First-principles data

r2SCAN run on wurtzite GaN (space group P63mc), Al on Ga's site next to interstitial Ga (remark: the host may rearrange around Al_Ga–Ga_i(+1)) finished: E_bind ((Al_Ga–Ga_i) (q = +1) from Al_Ga (q = 0) + Ga_i (q = +1), energy cost of separating the pair) = 0.06 eV
r2SCAN+U+rVV10 run on Cl6 Cu1 Na1 Np1 (space group P-31c) finished: Np-projected spin moment magnitude from a calculation with spin-orbit coupling = 2.73 μB, net spin moment with SOC = 2.87 μB per formula unit
r2SCAN+rVV10 run on Hg2SnSe4 (space group I-4) finished: rigidity modulus = 15.8 GPa, Young's modulus = 41.2 GPa, Poisson's ratio ν = 0.31, theoretical density = 7.05 g/cm3, bulk modulus under hydrostatic loading = 35.0 GPa, Ranganathan–Ostoja-Starzewski anisotropy index = 1.3; vs measured: density 7.03 g/cm³ (thiogallate (defect chalcopyrite))
r2SCAN run on Ca2 La1 O6 Sb1 (space group Pc) (remark: signs depend on the cell's orientation) finished: e31 component of the piezoelectric stress tensor = -0.21 C m⁻², e32 component of the piezoelectric stress tensor = 0.22 C m⁻², e33 component of the piezoelectric stress tensor = 0.05 C m⁻², e35 component of the piezoelectric stress tensor = 0.25 C m⁻²
r2SCAN with HSE06 band edges run on Mg2CdO3 (space group P-3m1), Fe on Mg's site finished: (3+/2+) CTL above the VBM = 0.66 eV, (3+/2+) CTL below the CBM = 2.99 eV, (2+/+) CTL above the VBM = 0.88 eV, (2+/+) CTL below the CBM = 2.76 eV, (+/0) CTL above the VBM = 3.08 eV
r2SCAN with HSE06 band edges run on alpha-CuInSe2, indium-on-copper antisite defect (remark: further charges may be stable) finished: (2+/+) CTL above the VBM = 0.74 eV, (2+/+) CTL below the CBM = 0.02 eV, (+/0) CTL above the VBM = 0.75 eV, (+/0) CTL below the CBM = 0.01 eV
r2SCAN run on Ir4 Rh1 (space group R-3m), wavelength: 633, thickness: 10 finished: smallest principal value of ħω_p = 9.46 eV, ωp,mid/ωp,max (principal values) = 1, spectral reflectance at 633 nm = 76 %, plasmonic quality factor −ε1/ε2 at 633 nm = 0.66, L* colour parameter = 90, a* (+ red, − green) = 0.00
DD-RSH-CAM run on Bi1 Cu1 O1 Se1 (space group P4/nmm), nitrogen dopant on an oxygen site finished: (0/-) CTL above the VBM = 0.00 eV, (0/-) CTL below the CBM = 1.26 eV
r2SCAN run on Ir1 Pd2 Rh1 (space group R3m) finished: ε2 at 3 eV excluding the intraband (Drude) term = 18, ε2 at 5 eV excluding the intraband (Drude) term = 4.6
BLYP+D3 run on Ca1 H2 (space group Fm-3m), -1% biaxial strain in the (001) plane finished: strain energy Es = 0.815 meV/atom, average in-plane normal stress (+ tensile, − compressive) = -1.007 GPa
r2SCAN run on Al2 Sn2 Sr1 (space group P-3m1) finished: bare Drude plasma energy = 1.85 eV, lowest principal unscreened plasma frequency = 1.24 eV, first (lowest) plasmon energy = 12.66 eV, solar absorptance of an opaque sample = 54 %, visible light transmittance of a 10 nm film = 19 %, width of the hyperbolic region = 0.00 eV
r2SCAN with HSE06 band edges run on Ag4 K2 S3 (space group C2/m), terbium dopant on a silver site, site 4i at 0.48 0 0.87, in the growth that favours it most (remark: further charges may be stable) finished: formation energy with the Fermi level at midgap = 2.16 eV